Calculated properties

Ag3 Mn1 O8 P2 (P1̄), neutral O self-interstitial (Oᵢ), 42 atoms/cell
functional: HSE
computed maximum gap around the Fermi energy: 2.013 eV
computed HOMO-LUMO gap: 2.013 eV
largest local spin magnetic moment μ_spin: 3.503 Bohr magnetons

Ag2 Mn3 O12 V3 (C2/c)
functional: r²SCAN+U
ΔEf: -1.99 eV atom⁻¹

B1 Lu3 O6 (Cmc2₁)
functional: HSE
computed band-gap energy: 6.25 eV

Ga4 N1 Ti8 (P4/mmm), (201) surface plane
functional: r²SCAN
E_surf: 1.98 J m⁻²

Ga2 Mn3 O8 (C2/m), calculated at 600 K
functional: r²SCAN+U
intragranular κ_lat along the a axis (grain size 100 nm): 3.4 W/m-K
phonon thermal conductivity in the b direction inside one 100 nm grain: 6.0 W/m-K
intragrain lattice thermal conductivity along c for a grain size of 100 nm: 3.2 W/m-K

InO (I4/mmm), In vacancy
functional: r²SCAN with HSE06 band edges
remark: further charges may be stable
ZPL energy for hole capture by the 0 charge state: 0.85 eV
lattice relaxation energy for hole capture by the 0 charge state: 0.74 eV
avg. phonon energy (h⁺ capture at q = 0): 34 meV
lower limit of the Huang-Rhys parameter for hole capture at q = 0: 22.1
classical nonradiative hole-trapping barrier (defect charge 0 before capture): 0.00 eV

Ca1 K2 S4 Zr1 (P2/m)
functional: QSGW
computed min. direct gap: 3.072 eV

Ir1 O4 Pt1 (P2/m)
functional: r²SCAN
C44: 105 GPa
C55: 224 GPa
C66: 79.5 GPa
C15: -2.4 GPa
C25: -0.6 GPa
C35: -6.1 GPa